{"formula": "Si2GeSn", "sg": "P3m1", "xc": "PBE", "volume of the conventional unit cell [Å³]": 196.3, "number of atoms in the cell": 8}